Simulation summary

1. Ni2Zn3Ge (Fd-3m): r2SCAN meta-GGA superconducting transition temperature for μ* = 0.10 0.17 K, superconducting transition temperature for μ* = 0.16 0.00 K
2. cubic Al₂Ti₃O (P4₁32): r2SCAN meta-GGA superconducting transition temperature for μ* = 0.10 0.37 K, superconducting transition temperature for μ* = 0.16 0.00 K
3. tetragonal PtLaGe (I4₁md): PBEsol + spin-orbit coupling superconducting transition temperature for μ* = 0.10 5.4 K, superconducting transition temperature for μ* = 0.16 3.4 K
4. C15 Pt₂Ca: r2SCAN meta-GGA superconducting transition temperature for μ* = 0.10 1.4 K, superconducting transition temperature for μ* = 0.16 0.41 K
5. Nb4CuSi (P4/mcc): r2SCAN meta-GGA superconducting transition temperature for μ* = 0.10 5.8 K, superconducting transition temperature for μ* = 0.16 2.9 K
6. orthorhombic PdLaGe₂ (Cmcm): r2SCAN meta-GGA superconducting transition temperature for μ* = 0.10 1.4 K, superconducting transition temperature for μ* = 0.16 0.39 K
7. orthorhombic NiScGe (Pnma): r2SCAN meta-GGA superconducting transition temperature for μ* = 0.10 0.44 K, superconducting transition temperature for μ* = 0.16 0.00 K
8. orthorhombic InRhCa (Pnma): r2SCAN meta-GGA superconducting transition temperature for μ* = 0.10 0.00 K, superconducting transition temperature for μ* = 0.16 0.00 K